We ran DFT (r2SCAN) on ZnAg2SiSe2Te2 in C2, #5 and found that its cell volume V (16 atoms) is 430.0 Å³ and its volume per atom is 26.87 Å³.